{"formula": "Ti3Nb3C4", "sg": "P3m1", "xc": "DFT-PBEsol", "mean atomic volume [Å3/atom]": 12.6}
{"formula": "Hg6SSe2Te3", "sg": "P1, no. 1", "case": "neutral Se-on-Te antisite defect (site 1 of 3), 36-atom cell", "xc": "DFT-PBEsol", "mean outward relaxation of the nearest neighbours around the defect [Å]": -0.121, "max. displacement of host atoms [Å]": 0.141}
{"formula": "Ba2RhZnN", "sg": "P4/mmm, no. 123", "xc": "r2SCAN+rVV10", "rigidity modulus [GPa]": 29.0, "modulus of elasticity [GPa]": 75.1, "Poisson ratio (ν)": 0.30, "crystallographic density D_x [g/cm^3]": 6.11, "bulk modulus (K) [GPa]": 55.8, "universal elastic anisotropy index": 3.2}
{"formula": "Sc5Co4In", "sg": "P4/mmm, no. 123", "xc": "DFT (r2SCAN)", "spectral reflectance R(λ) at 450 nm [%]": 50, "spectral reflectance R(λ) at 550 nm [%]": 46, "spectral reflectance R(λ) at 633 nm [%]": 44, "spectral reflectance R(λ) at 650 nm [%]": 44}
{"formula": "KCu2OsBr8", "sg": "P-1, no. 2", "xc": "r2SCAN+rVV10", "ΔH_f [eV/atom]": -0.57}
{"formula": "La3Pt4", "sg": "R-3, no. 148", "xc": "DFT (r2SCAN)", "α²F-weighted log-average phonon energy from r2SCAN [meV]": 7.6, "r2SCAN London penetration depth λ_L in the clean limit [nm]": 96, "ξ_0 (clean limit, r2SCAN) [nm]": 777, "electron–phonon coupling constant times mean square phonon energy [meV²]": 41}
{"formula": "LiFe2F6", "sg": "P42nm, no. 102", "xc": "r2SCAN+U and HSE06", "high-frequency dielectric constant ε_∞": 2.53, "ionic contribution to the dielectric constant": 5.09, "index of refraction (n)": 1.59, "n_max − n_min": 0.098, "reflectivity below the band gap": 0.052, "high-frequency polarizability α_∞ [Å³ per formula unit]": 8.16}
{"formula": "Ca3Ga4Al2", "sg": "C2/m", "case": "neutral Ca vacancy (12-fold site), 27-atom cell, from the pure elements", "xc": "TM", "remark": "doubtful: it includes the strain energy of another functional's geometry", "formation energy E_f [eV]": 2.96}
{"formula": "Sr2OsH6", "sg": "Fm-3m", "case": "La substituting for Sr, 1 in 8", "xc": "DFT (LDA)", "calculated largest gap near E_F [eV]": 2.211, "calculated energy separation between the highest filled and lowest empty states [eV]": 0.000}
{"formula": "C26H30N12O8", "sg": "P-1, no. 2", "xc": "r2SCAN+rVV10", "average C Bader charge [e]": 0.71, "average H Bader charge [e]": 0.24, "average O Bader charge [e]": -1.25, "average N Bader charge [e]": -1.30}
{"formula": "As–Sb–Se glass (23 at.% As, 20 at.% Sb and 57 at.% Se)", "xc": "r2SCAN with HSE06's shift", "remark": "a learned potential made the glass; this method failed a lab check: Tauc gap, between like materials", "calculated Tauc band gap [eV]": 1.403}
{"formula": "ordered In0.25Ga0.75Te0.75Se0.25", "sg": "P3m1, no. 156", "case": "+1.5% biaxial strain in the (0001) plane", "xc": "DSH", "calculated E_gap [eV]": 1.23}